## Er2MgSi2 (erbium magnesium silicide) [P4/mbm], (1 1 0) face
DFT-r2SCAN results
γ_surf: 1.53 J m-2

## auricupride (AuCu3), (2 2 1) face
DFT-r2SCAN results
γ_surf: 1.48 J m-2

## Nb5GeSb2(3 2 1) surface [I4/mcm]
r2SCAN+rVV10 results
γ_surf: 1.80 J m-2

## Sn16Cd7Be8SrP32(2 1 1) surface [P-4]
DFT-r2SCAN results
remark: may be polar
γ_surf: 0.84 J m-2

## Al2GaZn4Au3Li10As10(1 0 1) surface [C222]
DFT-r2SCAN results
γ_surf: 0.51 J m-2

## WMn2B4 (tungsten manganese boride) [Immm], (0 0 1) face, top layer Mn, then B
DFT-r2SCAN results
γ_surf: 2.29 J m-2

## HfTi2O6 (hafnium titanium oxide) [C2/m], (1 1 -2) face
DFT-r2SCAN results
remark: perhaps lowered by a distortion
γ_surf: 1.01 J m-2

## Ta6Ni16Ga4Ge3 (tantalum nickel gallium germanide) [I4/mmm], (3 0 1) face, ISPIN = 1
DFT-r2SCAN results
γ_surf: 2.24 J m-2

## CuAg5 intermetallic [P4/mmm], (1 0 2) face
DFT-r2SCAN results
γ_surf: 1.04 J m-2

## La2SbTe3(0 0 1) surface [P-4m2]
r2SCAN+rVV10 results
γ_surf: 0.49 J m-2

## RbAlPH [P63mc], (11-20) surface, 4.0 Å film
DFT-PBEsol results
γ_surf: 0.45 J m-2

## B-type yttrium sesquioxide(0 0 1) surface, film 5.6 angstroms in thickness
HISS results
remark: doubtful: it includes the strain energy of another functional's geometry
γ_surf: 2.07 J m-2
experiment: Y2O3 (monoclinic, C2/m): mean surface energy = 2.78 J/m² (surface enthalpy)

## Mn3Sn2 intermetallic [Pnma], (1 0 1) face, top layer Sn, then 2 Mn
DFT-r2SCAN results
γ_surf: 1.00 J m-2

## antiperovskite AlTi3N(1 1 0) surface, top layer half a plane of Ti, then TiAlN
DFT-r2SCAN results
γ_surf: 2.34 J m-2

## Y3GaC (yttrium gallium carbide) [Pm-3m], (1 1 0) face, top layer half a plane of Y, then YGaC
DFT-r2SCAN results
γ_surf: 1.27 J m-2

## Bi3VO7 (bismuth vanadium oxide) [P-1], (1 1 -3) face
r2SCAN+rVV10 results
remark: perhaps lowered by a distortion
γ_surf: 0.57 J m-2